r²SCAN run on CaMgHf2N4 [P2/c] finished: net spin moment = 0.00 μB/atom
PBEsol run on PtRh [P4/nmm] finished: Debye temperature derived from elastic moduli = 364.3 K
PBEsol run on AuCsKP [P2₁/m], at 4 GPa finished: lowest zone-center optical phonon frequency (negative if imaginary) = 45.18 cm^-1
r²SCAN run on Bi₂GaMg₄ [P1] finished: density of states at the Fermi level with spin-orbit coupling = 0.15 per eV per atom
r²SCAN+U+rVV10 run on Cl₄KMnRb [P2₁/m] finished: b-axis hole mass mh,b = 0.75 m₀
r²SCAN+rVV10 run on TlHgI [P4/nmm] finished: ΔE_hull = 37 meV/atom, E_coh = 1.96 eV atom⁻¹, crystal density = 8.50 g/cc, formation enthalpy with spin-orbit coupling = -0.372 eV atom⁻¹
BEEF-vdW run on AlNZr₃ (110) [Cmcm], 12.8 Å film finished: electron work function = 3.49 eV
r²SCAN run on Ni₆PtSb [P6̄m2] finished: E_form = -0.06 eV atom⁻¹
r²SCAN run on LiBa2RuO6 [Fm-3m] finished: theoretical bandgap energy = 0.00 eV
r²SCAN run on CoHfNiZn [F4̄3m] finished: average Bader volume per Hf atom = 12.8 Å3, average Bader volume per Co atom = 14.2 Å3, average Bader volume per Ni atom = 14.6 Å3, average Bader volume per Zn atom = 12.8 Å3
r²SCAN run on TmIrSn [P-62m] finished: superconducting critical temperature Tc at μ* = 0.10 without 4f magnetic moments = 2.3 K, superconducting critical temperature Tc at μ* = 0.16 without 4f magnetic moments = 0.97 K
r²SCAN run on Nb2V3P2 [C2/m] finished: bulk modulus K = 215 GPa
r²SCAN+rVV10 run on Br₅SbTl₂ [C2] finished: valence-band separation Ev1 − Ev2 = 0.42 eV
r²SCAN run on Al₃C₃Ti₂V₄ [C2/c] finished: shortest V–C distance = 2.01 Å, shortest Ti–C distance = 2.10 Å, shortest V–Al distance = 2.75 Å
r²SCAN run on CrPt₁₄Ta [P4/mmm] finished: Fermi-level DOS projected onto Ta 5d orbitals (per eV per Ta atom) = 0.28, Fermi-level DOS projected onto Cr 3d orbitals (per eV per Cr atom) = 0.82, Fermi-level DOS projected onto Pt 5d orbitals (per eV per Pt atom) = 0.95
HSE06 run on HfPdCu [I4mm], (110) surface, 11.9 Å film (remark: doubtful: it includes the strain energy of another functional's geometry) finished: surface energy γ = 1.70 J/m²